Computed values

With r2SCAN+rVV10, we obtain for monoclinic Rb₂TbTmTe₄ [No. 10] a Te 5p electron count per atom (filled states) of 4.8 and a VBM-referenced center of mass of the occupied Te 5p partial DOS of -1.74 eV.

With DD-RSH-CAM, we obtain for antisite barium on the magnesium sublattice (Ba_Mg) in rhombohedral Ba₂Mg(BO₃)₂ [No. 166] an E(0/-) - E_VBM of 7.07 eV, an E_CBM - E(0/-) of 1.40 eV, an E(3-/4-) - E_VBM of 7.96 eV and an E_CBM - E(3-/4-) of 0.51 eV.

Calculations on BiMn2O6 [P-31m] (temperature: 300) with Boltzmann equation in the hybrid HSE06 yield a phonon ⟨Γ/ω⟩ at 300 K (HSE06, BTE) of 0.93 % and a wave-like tunneling fraction of κL at 300 K from the Boltzmann transport equation with HSE06 of 5.21 %.

Calculations on tetragonal CaAuZnSi₂ [No. 119] with r2SCAN yield a ρλ figure of merit along the worst transport axis of 20.9 ×10⁻¹⁶ Ω m².